Calculated properties

crystal, space group, case, functional, formation energy with the Fermi level at midgap [eV]
Zn5Te4S, Imm2, "Li on Zn's site, site 2a at 0 0 0, in the growth that favours it most", r2SCAN+rVV10 with HSE06 band edges, -0.49
Ca6HfO8, Fm-3m, "interstitial O, in the growth that favours it most", r2SCAN with HSE06 band edges, 2.11